r2SCAN gives CdSbS2Br in C2/m, No. 12 an unsigned quadrupole coupling constant (QCC) of Br of 118 MHz and a highest Br NQR frequency of 59.2 MHz.